We ran HSE06 hybrid DFT on Nb2BaRb2O7 (space group C2/m) and found that its calculated least direct gap is 3.53 eV and its calculated band gap with spin-orbit coupling is 3.14 eV.
We ran r2SCAN meta-GGA on Pr4Ni3C5 (space group C2/m) and found that its ratio of the second-greatest to the greatest of the three principal plasma energies is 0.86, its share of sunlight that a flat surface absorbs is 51 %, its transmittance of daylight through a film 10 nm thick is 38 %, its plasmonic quality −ε1/ε2 at 633 nm is 0.00, its reflectance at 633 nm is 47 % and its contrast of the reflectance between polarisations at 633 nm is 16 points.